Computed values

Q: What does r2SCAN give for NbSnBi in Fddd?
A: The ε1 at 633 nm is 9.0 and the ε″(633 nm) is 27.

Q: What does r2SCAN give for Mg₂Pt₃Sn₂ in R3m, #160?
A: The Pt 5d electron count per atom (filled states) is 9.3, the mean energy of the filled platinum 5d states measured from the Fermi level is -3.78 eV, the Sn 5s electron count per atom (filled states) is 1.5, the mean energy of the filled tin 5s states measured from the Fermi level is -8.30 eV, the Sn 5p electron count per atom (filled states) is 3.1 and the mean energy of the filled tin 5p states measured from the Fermi level is -4.06 eV.